Calculated properties

* CuGa2AsSe2 (I-4m2), substitutional Si impurity at the Ga site: DFT-HSE06 trap level E_t − E_v (+1/0) 0.89 eV, trap depth E_c − E_t (+1/0) 0.00 eV
* Bi2Mo3O12 (C2/c): DFT-HSE06 calculated minimum direct energy gap 3.78 eV, calculated band-gap energy (incl. SOC) 3.41 eV, calculated E_g^dir (with SOC) 3.45 eV [lab value: Bi2Mo3O12 (P21/c): band gap = 2.88 eV]
* Ca3NiP2 (Pnma): DFT-HSE06 calculated VBM–CBM gap 0.4 eV
* Mg4Ag11Be (Amm2): DFT-r2SCAN average volume per atom 17 Å^3/atom